Computed values

Task: estimate the DFT-PBEsol result for Cd$_4$SSe$_2$Te (P-4m2, no. 115).
Answer: lowest zone-center optical phonon frequency (negative if imaginary) 27.75 cm-1, mean linear thermal expansivity at 300 K 4.474 ppm/°C, Gruneisen gamma at 300 K 0.494, heat capacity at constant pressure (300 K) 191.92 J/(mol K) and absolute entropy at 298.15 K 340.72 J/(mol K)

Task: estimate the DFT-PBEsol result for Cu$_2$HgSiS$_2$Se$_2$ (Fmm2, no. 42).
Answer: lowest zone-center optical phonon frequency (negative if imaginary) 31.62 cm-1, mean linear thermal expansivity at 300 K 7.872 ppm/°C, Gruneisen gamma at 300 K 0.955, heat capacity at constant pressure (300 K) 183.60 J/(mol K) and absolute entropy at 298.15 K 280.08 J/(mol K)

Q: What does PET-OMAD-S (machine-learned potential) give for chalcopyrite SnMgAs$_2$?
A: The lowest zone-center optical phonon frequency (negative if imaginary) is 56.45 cm-1, the mean linear thermal expansivity at 300 K is 3.155 ppm/°C, the Gruneisen gamma at 300 K is 0.329, the heat capacity at constant pressure (300 K) is 93.52 J/(mol K) and the absolute entropy at 298.15 K is 143.64 J/(mol K).

Task: estimate the PET-OMAD-S (machine-learned potential) result for Cu$_3$Al (Pmmm, no. 47).
Answer: lowest zone-center optical phonon frequency (negative if imaginary) 151.3 cm-1, mean linear thermal expansivity at 300 K 15.57 ppm/°C, Gruneisen gamma at 300 K 1.954, heat capacity at constant pressure (300 K) 95.12 J/(mol K) and absolute entropy at 298.15 K 122.16 J/(mol K)
In the lab, Cu3Al (phase not stated) shows a heat capacity of 97.24 J/(mol K) (290 to 373 K, mean over 17-100 C).

Task: estimate the PET-OMAD-S (machine-learned potential) result for AlInPAs (P222$_1$, no. 17).
Answer: lowest zone-center optical phonon frequency (negative if imaginary) 46.10 cm-1, mean linear thermal expansivity at 300 K 3.294 ppm/°C, Gruneisen gamma at 300 K 0.425, heat capacity at constant pressure (300 K) 89.76 J/(mol K) and absolute entropy at 298.15 K 122.96 J/(mol K)

Task: estimate the DFT-PBEsol result for bismuth oxytelluride (Bi2O2Te) (I4/mmm, no. 139).
Answer: lowest zone-center optical phonon frequency (negative if imaginary) 55.03 cm-1, mean linear thermal expansivity at 300 K 16.79 ppm/°C, Gruneisen gamma at 300 K 2.079, heat capacity at constant pressure (300 K) 117.55 J/(mol K) and absolute entropy at 298.15 K 180.35 J/(mol K)

Task: estimate the DFT-r2SCAN result for β-beryllium monoxide (BeO).
Answer: lowest zone-center optical phonon frequency (negative if imaginary) 186.8 cm-1, mean linear thermal expansivity at 300 K 4.516 ppm/°C, linear thermal expansivity normal to the c-axis at 300 K 5.094 ppm/°C, α$_c$ at 300 K 3.360 ppm/°C, Gruneisen gamma at 300 K 0.926 and heat capacity at constant pressure (300 K) 26.16 J/(mol K)
Experiment gives BeO (P63mc) a linear thermal expansion coefficient of 7.8 10⁻⁶/K (along c, 301 to 1022 K) and a Grüneisen parameter of 1.19 (298 K). Experiment gives BeO (hexagonal, P63mc) a linear thermal expansion coefficient of 8.5 10⁻⁶/K (single crystal, in the basal plane, 293 to 1073 K). Experiment gives BeO (wurtzite, P63mc) a linear thermal expansion coefficient of 9 10⁻⁶/K (ceramic). Experiment gives BeO (α, P63mc) a heat capacity of 6.11 cal/(mol K) (298 K).

Q: What does DFT-PBEsol give for Bi$_2$Mg$_2$Sr (P-3m1, no. 164)?
A: The lowest zone-center optical phonon frequency (negative if imaginary) is 54.99 cm-1, the mean linear thermal expansivity at 300 K is 15.32 ppm/°C, the linear thermal expansivity normal to the c-axis at 300 K is 13.58 ppm/°C, the α$_c$ at 300 K is 18.81 ppm/°C, the Gruneisen gamma at 300 K is 1.310 and the heat capacity at constant pressure (300 K) is 122.15 J/(mol K).